DFT results

We ran DFT (r2SCAN) on CoV3Ta2 (R-3m) and found that its 400–700 nm absorption cross section per volume of a sphere in water in the small-particle limit is 10 μm²/μm³ and its 700–1350 nm absorption cross section per volume of a sphere in water in the small-particle limit is 3.3 μm²/μm³.